DFT results

- Cd4MgO5 in I-4, free holes: HSE06+SOC Seebeck coefficient S at T = 300 K and doping concentration 1e+18 cm⁻³ 694 μV K⁻¹, Seebeck coefficient S at T = 300 K and doping concentration 1e+19 cm⁻³ 496 μV K⁻¹, Seebeck coefficient S at T = 300 K and doping concentration 1e+20 cm⁻³ 302 μV K⁻¹, Seebeck coefficient S at T = 300 K and doping concentration 1e+21 cm⁻³ 132 μV K⁻¹
- ZnMg3Te4 in P-43m: r²SCAN+rVV10 bulk elastic modulus 42 GPa
- YbCuBi in P63mc: DFT (r2SCAN) unscreened Drude ħω_p 1.79 eV, lowest bare plasma energy over all polarisations 1.28 eV, position of the lowest plasmon resonance 12.70 eV, solar-weighted absorptance of an optically thick sample 54 %, visible light transmittance of a 10 nm film 23 %, bandwidth of hyperbolic dispersion 0.00 eV
- SnSi4CGe4 in I-4m2, B_{C} defect, sublattice concentration 1/5: hybrid DFT (HSE06) DOS within ~0.4 eV of E_F 0.099 states/eV per atom